DFT results

Ni₃Si₈Ti in R3̄m, substitutional Co impurity at the Ni site (Co_Ni) (site 2 of 2), 1 of 12 replaced
functional: r2SCAN meta-GGA
a: 3.719 Å
c lattice constant: 41.37 Å
average bond length at the dopant site (8 nearest neighbors): 2.297 Å
change in average atomic volume: -0.287 %